Computed values

Mo2NbTi (space group Fm-3m) by r2SCAN meta-GGA => average volume per atom 16.2 Å3/atom
NbSeBr (space group R3m) by r2SCAN+rVV10 => ΔHf -1.06 eV per atom